Calculations on CaCoAgP [P4/nmm] with DFT-r2SCAN yield an E_f of -0.61 eV per atom.
Calculations on tetragonal Li2BaPa2O7 [I4/mmm] with r²SCAN shifted to the HSE06 gap yield an index of refraction at 589 nm for light polarized perpendicular to the c-axis of 1.94 and a refractive index nc at 589 nm of 1.99.